PtCuO4 (#109) | r²SCAN | spontaneous magnetization 0.19 T | spin polarization at E_F -69 %
TaRuAgO6 (#149) | r²SCAN | calculated electronic band gap 0.00 eV
HfZnMgO4 (#74) | r²SCAN | C11 232 GPa | C12 81.7 GPa | C13 117 GPa | C22 345 GPa | C23 117 GPa | C33 215 GPa
Hf2Zr (I4/mmm) | r²SCAN | density of states at the Fermi energy including spin-orbit interaction 1.37 per eV per atom | cohesive energy E_c including the spin-orbit interaction 5.80 eV/atom